Simulation summary

When NASICON-type KSn2(PO4)3 is calculated with DFT-r2SCAN, the one-dimensional rms displacement of K atoms at 298 K is 0.171 Å, the one-dimensional rms displacement of Sn atoms at 298 K is 0.064 Å, the one-dimensional rms displacement of P atoms at 298 K is 0.067 Å and the one-dimensional rms displacement of O atoms at 298 K is 0.101 Å.